Computed values

Crystal	Symmetry	Case	Theory	Absolute Seebeck coefficient S(T = 300 K) at doping level N = 1e+18 cm⁻³ [μV/K]	Absolute Seebeck coefficient S(T = 300 K) at doping level N = 1e+19 cm⁻³ [μV/K]	Absolute Seebeck coefficient S(T = 300 K) at doping level N = 1e+20 cm⁻³ [μV/K]	Absolute Seebeck coefficient S(T = 300 K) at doping level N = 1e+21 cm⁻³ [μV/K]
CaO3Ti	#63	free holes	r²SCAN+SOC	639	441	246	84
BeSe2Zn	#33	free carriers (electrons)	r²SCAN+SOC	-304	-147	-129	-56